r2SCAN+rVV10 gives rhombohedral Sr₃P₂O₈ (011̄2)/half-Heusler TaRuSb (110) a work of separation of 1.03 J/m2, a minimum atom–atom distance between film and substrate of 2.03 angstrom and an interface dipole Δ of -1.83 eV.

r2SCAN+rVV10 gives perovskite GdScO₃ (110)/hexagonal ZnO (101̄0) a work of separation of 1.65 J/m2, a minimum atom–atom distance between film and substrate of 1.96 angstrom and an interface dipole Δ of -0.79 eV.

r2SCAN+rVV10 predicts that half-Heusler TaRuSb (110)/tetragonal CuGaS₂ (110) has a work of separation of 1.58 J/m2, a minimum atom–atom distance between film and substrate of 2.41 angstrom and an interface dipole Δ of -0.849 eV.

r2SCAN+rVV10 predicts that Pb(001) on TaSi2(11−21) (C40 structure) has a work of separation of 1.40 J/m2, an adhesion energy Wad (capped at twice the metal's surface energy) of 0.93 J/m2, a Young's contact angle of 0 deg and an interfacial separation of 2.33 angstrom.

r2SCAN+rVV10 predicts that P-42m AgIn5Se8(001) on I-42m Cu2CdGeSe4(001) has a work of separation of 0.665 J/m2, a minimum atom–atom distance between film and substrate of 2.42 angstrom and an interface dipole Δ of -0.323 eV.

r2SCAN+rVV10 predicts that Cmc21 Cs2S3(010) on F-43m GaAs(100) has a work of separation of 0.558 J/m2, a minimum atom–atom distance between film and substrate of 2.32 angstrom and an interface dipole Δ of -2.40 eV.

r2SCAN+rVV10 predicts that cubic TbHg (110)/cubic AlP (110) (remark: this method failed a lab check: work of separation) has a work of separation of 2.01 J/m2.

r2SCAN+rVV10 gives tetragonal MoO₂ (100)/L-Mg₂NF (100) (remark: this method failed a lab check: work of separation) a work of separation of 1.14 J/m2.

r2SCAN+rVV10 gives Pa-3 RuTe2(100) on I-4 ZnIn2Te4(100) a work of separation of 0.678 J/m2, a minimum atom–atom distance between film and substrate of 2.56 angstrom and an interface dipole Δ of -0.510 eV.

r2SCAN+rVV10 predicts that the Na (110)/BeAl₂O₄ (101) interface (remark: this method failed a lab check: a work of adhesion's change between two substrates) has a work of separation of 0.95 J/m2, an adhesion energy Wad (capped at twice the metal's surface energy) of 0.53 J/m2 and a Young's contact angle of 0 deg.

r2SCAN+rVV10 gives fcc Ag (100)/cubic BaS (100) (remark: this method failed a lab check: work of separation) a work of separation of 0.696 J/m2.

r2SCAN+rVV10 gives bilayer Mn(OH)₂ a work of separation of 0.578 J/m2, an interlayer shear force constant per unit area of 58.3 GPa/nm and a spacing between the closest atomic planes of the two layers of 0.523 angstrom.

r2SCAN+rVV10 predicts that orthorhombic BeSiN₂ (100)/orthorhombic PbZrO₃ (011) has a work of separation of 1.94 J/m2, a minimum atom–atom distance between film and substrate of 1.64 angstrom and an interface dipole Δ of 0.735 eV.

r2SCAN+rVV10 gives X₁-La₂SiO₅ (100)/orthorhombic Si₂CN₄ (100) a work of separation of 1.11 J/m2, a minimum atom–atom distance between film and substrate of 1.66 angstrom and an interface dipole Δ of -1.49 eV.

r2SCAN+rVV10 predicts that P4/mbm V3B2(201) on I-42d CuBSe2(101), fit 2 (remark: this method failed a lab check: work of separation) has a work of separation of 2.21 J/m2.

r2SCAN+rVV10 predicts that tetragonal Sr₃Ti₂O₇ (001)/hexagonal WSe₂ (0001) has a work of separation of 0.42 J/m2, a minimum atom–atom distance between film and substrate of 3.29 angstrom and an interface dipole Δ of -0.42 eV.

r2SCAN+rVV10 predicts that tetragonal Sr₂TiO₄ (110)/tetragonal CuGaSe₂ (101) has a work of separation of 1.12 J/m2, a minimum atom–atom distance between film and substrate of 1.87 angstrom and an interface dipole Δ of -1.86 eV.

r2SCAN+rVV10 gives monoclinic V₂O₅ (001)/rhombohedral MoS₂ (0001) a work of separation of 0.209 J/m2, a minimum atom–atom distance between film and substrate of 2.77 angstrom and an interface dipole Δ of 1.69 eV.

r2SCAN+rVV10 gives Cmcm HfGe2(001) on P63/mmc BaAgP(10-12) (remark: this method failed a lab check: work of separation) a work of separation of 1.21 J/m2.

r2SCAN+rVV10 predicts that tetragonal FePd (001)/orthorhombic BaTiO₃ (010) (remark: this method failed a lab check: work of separation) has a work of separation of 1.72 J/m2.

r2SCAN+rVV10 predicts that rhombohedral Ni₃C (011̄2)/hexagonal AlN (101̄0) (remark: this method failed a lab check: work of separation) has a work of separation of 2.63 J/m2.

r2SCAN+rVV10 gives I4/mmm In(101) on Pm-3m RbMnF3(111) (remark: this method failed a lab check: work of separation) a work of separation of 0.498 J/m2.

r2SCAN+rVV10 predicts that cubic CuI (110)/tetragonal CuGaS₂ (110) has a work of separation of 0.309 J/m2, a minimum atom–atom distance between film and substrate of 2.20 angstrom and an interface dipole Δ of -0.460 eV.

r2SCAN+rVV10 gives cubic Cu₃Au (100)/tetragonal CaO₂ (001) (remark: this method failed a lab check: work of separation) a work of separation of 3.21 J/m2.

r2SCAN+rVV10 gives cubic HfO₂ (111)/cubic Rb₂TeCl₆ (111) a work of separation of 0.39 J/m2, a minimum atom–atom distance between film and substrate of 2.91 angstrom and an interface dipole Δ of 0.91 eV.

r2SCAN+rVV10 gives perovskite PrScO₃ (001)/tetragonal CuGaSe₂ (110), lattice match 2 a work of separation of 1.12 J/m2, a minimum atom–atom distance between film and substrate of 1.87 angstrom and an interface dipole Δ of -0.829 eV.

r2SCAN+rVV10 gives tetragonal YSi₂ (103)/hexagonal MnTe (101̄2) (remark: this method failed a lab check: work of separation) a work of separation of 1.16 J/m2.

r2SCAN+rVV10 predicts that trigonal TiTe₂ (0001)/cubic MgS (100) (remark: this method failed a lab check: work of separation) has a work of separation of 0.291 J/m2.

r2SCAN+rVV10 gives cubic LaZn (100)/hexagonal Ru (101̄0), lattice match 3 a work of separation of 4.00 J/m2, a minimum atom–atom distance between film and substrate of 2.45 angstrom and a ΔΦ (LaZn relative to Ru) of -0.738 eV.

r2SCAN+rVV10 gives orthorhombic SrSn (010)/fcc Au (111) a work of separation of 1.53 J/m2, a minimum atom–atom distance between film and substrate of 2.88 angstrom and a ΔΦ (SrSn relative to Au) of -3.26 eV.

r2SCAN+rVV10 predicts that rhombohedral CuAlO₂ (011̄2)/tetragonal AgInSe₂ (110) has a work of separation of 0.71 J/m2, a minimum atom–atom distance between film and substrate of 2.28 angstrom and an interface dipole Δ of -0.63 eV.

r2SCAN+rVV10 gives fcc Cu (110)/cubic CoSi (110) a work of separation of 3.26 J/m2, a minimum atom–atom distance between film and substrate of 2.29 angstrom and a ΔΦ (Cu relative to CoSi) of -0.56 eV.